Simulation summary

| Formula | Symmetry | Theory | Result |
|---|---|---|---|
| ZnCu2Ca2 | C2/c | r²SCAN | ε2^inter(3 eV) 4.4; ε2^inter(5 eV) 4.1 |
| Sn2LaSe4 | Cmcm | r2SCAN+rVV10 | ε2^inter(3 eV) 13; ε2^inter(5 eV) 9.3 |
| GaNi8La3 | R3m | r²SCAN | ε2^inter(0.5 eV) 59; ε2^inter(0.75 eV) 38; ε2^inter(1 eV) 43; ε2^inter(1.25 eV) 39; ε2^inter(1.5 eV) 29; ε2^inter(2 eV) 26 |
| Ir2Rh3Sr2B4 | Fmmm | r²SCAN | ε2^inter(3 eV) 10; ε2^inter(5 eV) 7.4 |